## Pd4Cu5Ag (P4/mmm, no. 123)
r²SCAN results
ω_p: 5.87 eV
rms band velocity at the Fermi level: 8.61 ×10⁵ m/s
bulk resistivity × electron mean free path: 12.7 ×10⁻¹⁶ Ω m²
ħω_p,min: 5.74 eV
maximum Drude plasma frequency: 5.94 eV
product of resistivity and electron mean free path along the most favourable axis: 12.2 ×10⁻¹⁶ Ω m²

## Ba3Ag2Bi4 (C2/m, no. 12)
r2SCAN+rVV10 results
per-atom electron population of the occupied Bi(6p) states: 4.2
mean energy of the filled bismuth 6p states measured from the Fermi level: -2.18 eV

## Hg3ZrSe2Cl6 (P21/c, no. 14)
r2SCAN and r2SCAN+rVV10 results
high-frequency relative permittivity: 4.72
lattice contribution to the static dielectric constant: 7.87
refraction index: 2.17
birefringence: 0.220
reflectance R (hν < E_g): 0.137
electronic polarizability volume: 42.7 Å³ per formula unit

## CaZrGeO5 (P-1, no. 2), Al replacing Zr, site 1a: 0 0 0
r2SCAN with HSE06 band edges results
remark: further charges may be stable
PL FWHM (300 K, electron capture, initial charge 0): 0.77 eV

## HgCdS2 (Pmn21), (010) surface, ending in half a plane of HgS over HgS and, on the other side, ending in half a plane of HgS over CdS
r2SCAN+rVV10 results
mean surface excess energy per unit area: 0.51 J/m²
average of the principal surface stresses (mean of both faces, tension positive): 0.1 N/m

## (001) BaUTiO6 surface (P21/c, no. 14), top layer O, then TiO, from the bulk band edges
HSE results
conduction band minimum below the vacuum level: 3.25 eV

## Rh3InSnSe2 (R-3m)
r²SCAN results
root-mean-square displacement of rhodium along the c axis at 298 K: 0.125 Å
Rh RMS displacement ⊥ c at 298 K: 0.084 Å
root-mean-square displacement of indium along the c axis at 298 K: 0.101 Å
In RMS displacement ⊥ c at 298 K: 0.082 Å
root-mean-square displacement of tin along the c axis at 298 K: 0.074 Å
Sn RMS displacement ⊥ c at 298 K: 0.098 Å

## Sc3NiPd2 (P4/mmm, no. 123)
r²SCAN results
plasma frequency ω_p: 6.3 eV
RMS Fermi speed: 0.65 ×10⁶ m/s
Allen–Dynes logarithmically averaged phonon energy: 12 meV
α²F(ω)/ω-weighted RMS phonon energy: 15 meV
product λ⟨ω²⟩ of electron-phonon coupling strength and mean-square phonon energy: 82 meV²
λ-weighted median phonon energy: 10 meV

## Mn2Rh5CuB2 (P4/mbm, no. 127)
r²SCAN results
mean Mn Bader volume: 10.8 Å3
mean Rh Bader volume: 15.5 Å3
mean Cu Bader volume: 10.9 Å3
mean B Bader volume: 6.5 Å3

## P42/mnm TiO2(110) on P63/mmc MoSe2(0001)
r2SCAN+rVV10 results
interface separation energy: 0.32 J/m²
minimum atom–atom distance between film and substrate: 3.10 Å
interface dipole potential: 0.26 eV

## Ag2GeTe2S (Cmc21, no. 36), Ni replacing Ge
r2SCAN+rVV10 with HSE06 band edges results
remark: further charges may be stable
unpaired electron count at charge -1: 3
unpaired electron count at charge -2: 2

## Hg2PaBr4 (C2/m)
r2SCAN+rVV10 results
cell volume per atom: 35.1 Å^3/atom

## C30H32N6NiO4P2S4 (P-1, no. 2)
r2SCAN+rVV10 shifted to the HSE06 gap results
long-wavelength index of refraction: 1.83
high-frequency relative permittivity: 3.35
refractive index at a wavelength of 589 nm: 1.91
long-wavelength birefringence: 0.338
birefringence at a wavelength of 589 nm: 0.425
lowest photon energy with direct absorption coefficient α_dir ≥ 1 μm⁻¹: 2.25 eV

## GdY15O24 (C2)
r²SCAN results
elastic tensor component C46: -0.1 GPa

## YScSe3 (R3c)
r2SCAN+rVV10 results
enthalpy of formation: -2.04 eV per atom

## devitrite (Na2Ca3Si6O16), F replacing O, Wyckoff site 2i, x = 0.12, y = 0.74, z = 0.86
HSE results
ε(+/-) − E_v: 4.32 eV
E_c − ε(+/-): 1.76 eV

## Sc2CuAl3 (Pmm2, no. 25)
r²SCAN results
optical reflectivity R at 450 nm: 43 %
optical reflectivity R at 550 nm: 47 %
optical reflectivity R at 633 nm: 56 %
optical reflectivity R at 650 nm: 57 %

## ordered W2.5Mo0.5Cr2 (P4/mmm, no. 123)
r²SCAN results
per-atom electron population of the occupied W(5d) states: 4.8
mean energy of the filled tungsten 5d states measured from the Fermi level: -3.08 eV
per-atom electron population of the occupied Mo(4d) states: 5.3
mean energy of the filled molybdenum 4d states measured from the Fermi level: -3.05 eV
per-atom electron population of the occupied Cr(3d) states: 5.2
mean energy of the filled chromium 3d states measured from the Fermi level: -2.29 eV

## SrLaCuGaO5 (Cc)
r2SCAN+rVV10 results
enthalpy of formation: -2.56 eV per atom

## (100) Sn3Se4 surface (C2/m, no. 12), top layer half a plane of Sn, then 2 Se
r2SCAN+rVV10 results
surface energy γ: 0.29 J/m²

## CaGeSi (R-3m, no. 166)
r²SCAN results
EFG asymmetry parameter η at the Si site: 0.00

## L10 CoPt (P4/mmm, no. 123), double counting: fixed, kelvin: 600
PBEsol+DMFT at 600 K with a fixed double counting results
magnetic-ion character at the poorer band edge in DMFT, set to 0 if gapless or if a wide band determines the gap: 0.00 %
mean long-time local moment on cobalt in dynamical mean-field theory: 1.40 Bohr magnetons

## In5N4P (R3m, no. 160)
WC results
near-Fermi-level density of states (DOS, window half-width ≈ 0.2 eV): 0.063 states/eV per atom

## Ti2GaSi3 (Amm2)
r2SCAN, with independent particles results
extinction coefficient κ of the film at a wavelength of 365 nm: 2.75
refractive index n of the film at 365 nm: 3.40

## ZrS2 (P63/mmc)
r2SCAN+rVV10 results
density of states effective mass for electrons: 1.5 m0
effective conduction band density of states (300 K): 4.8e+19 cm⁻³
energy of the next conduction band above the lowest one: 0.24 eV
effective mass of holes: 0.72 m0
valence-band density-of-states effective mass: 3.3 m0
valence-band effective DOS at room temperature: 1.5e+20 cm⁻³

## AlB2-type chromium diboride, B 1s XPS peak, reference: ZrB2, in space group 191
r²SCAN results
E_B referred to the Fermi level: 187.83 eV
core-level shift: -0.07 eV
initial-state shift: 0.01 eV
final-state part of the XPS binding energy shift: -0.08 eV

## MnPaTiO6 (C2/c, no. 15)
r2SCAN+U results
Mn spin moment magnitude (with SOC): 3.41 Bohr magnetons
net spin moment with SOC: 4.00 μB per formula unit

## aluminum sulfide (Cmc21, no. 36), temperature: 300
Boltzmann equation in PET-MAD, on a structure that the potential relaxed and DFT didn't results
average κ_L at room temperature (MLIP, BTE): 11.56 W/(m K)
largest principal value of the lattice thermal conductivity tensor at room temperature (machine learning interatomic potential, phonon BTE): 14.15 W/(m K)
phonon thermal conductivity κ_ph in the direction where it is lowest, from the Boltzmann equation with an ML potential at room temperature: 9.31 W/(m K)
ratio of κ_L along the most conductive direction to that along the least conductive at room temperature (Boltzmann transport, ML interatomic potential): 1.52
κ_L,avg (300 K, isotopically pure, BTE, MLIP): 11.66 W/(m K)
average phonon broadening relative to mode frequency at room temperature from the BTE with a machine-learning force field: 0.85 %

## CdIn2I2Cl2 (C2/m, no. 12)
r2SCAN+rVV10 results
effective mass of holes at 8° to the a-axis: 0.80 m0
b-axis hole mass m_h,b: 1.6 m0
hole effective mass at 8° from the normal to the ab plane: 3.7 m0

## Sr2CaWO6 (I4/m)
r²SCAN results
magnitude of e²qQ/h at the Ca site: 0.530 MHz
highest nuclear quadrupole resonance frequency of calcium: 0.114 MHz
W-site V_zz: 3.49 ×10²¹ V/m²
EFG asymmetry parameter η at the W site: 0.00

## KZnCrF6 (P-31c, no. 163)
r2SCAN+U results
K RMS displacement per axis at 0 K: 0.062 Å
Zn RMS displacement per axis at 0 K: 0.046 Å
Cr RMS displacement per axis at 0 K: 0.043 Å
F RMS displacement per axis at 0 K: 0.067 Å

## Nb3O2Cl5 (Pnnm)
r²SCAN results
per-atom electron population of the occupied Nb(4d) states: 3.4
centroid of the occupied Nb 4d PDOS (E_VBM = 0): -2.98 eV
per-atom electron population of the occupied O(2p) states: 4.8
centroid of the occupied O 2p PDOS (E_VBM = 0): -4.95 eV
per-atom electron population of the occupied Cl(3p) states: 5.3
centroid of the occupied Cl 3p PDOS (E_VBM = 0): -4.45 eV